Computed values

crystal  method  remark  refractive index at 1550 nm
amorphous GeAsTeSe (atomic ratio Ge:As:Te:Se = 24:7:29:40)  r2SCAN with HSE06's shift  a learned potential made the glass  3.141
amorphous GeSbTe (atomic ratio Ge:Sb:Te = 11:10:79)  r2SCAN with HSE06's shift  a learned potential made the glass  4.692